Calculated properties

Q: What does HSE06 hybrid DFT give for BiLi4MnO6 (space group C2, #5)?
A: The calculated least direct gap is 2.35 eV and the calculated band gap with spin-orbit coupling is 2.20 eV.

Task: estimate the r2SCAN+rVV10 result for PdPtSr6 (space group Amm2, #38).
Answer: states at the Fermi level 0.44 per eV per atom